Crystal; Symmetry; Functional; Result
LiB₆C; Amm2, #38; r²SCAN; volume of the conventional unit cell (32 atoms) 237.8 Å³
Ga₂ZnAgBa; I4̄m2, #119; PBEsol; "volume of the conventional unit cell (10 atoms) 219.1 Å³; volume per atom 21.91 Å³"
RbLuV2O7; P4/mmm; PBE+U; volume of the conventional unit cell (Z = 1) 146.2 Å³
MoW₅Nb; Fmm2, #42; r²SCAN; "volume of the conventional unit cell 451.2 Å³; number of formula units Z 4"